Cs2PbHgCl6 (Fm-3m), -3.6% uniaxial strain along [111], other dimensions held by MS2 (remark: doubtful) => electron band mass 0.28 m₀
Li3MnRhO6 (No. 5) by r²SCAN+U => electron band mass 6.10 m₀
PbHOBr (No. 186) by MGGAC (remark: doubtful) => electron band mass 0.52 m₀
RbMnScS3 (No. 63) by r²SCAN => electron band mass 1.70 m₀
TlAlPAs (No. 25) by r²SCAN => electron band mass 0.05 m₀
Sr2Ca2MgCdP4 (No. 8), uniaxially strained by +2% along [100], zero transverse strain by PBEsol => electron band mass 0.35 m₀
Rb2Pt4SeS5 (No. 8) by PBEsol => electron band mass 0.45 m₀
In2Al2GaP4As (No. 44) by LDA => electron band mass 0.11 m₀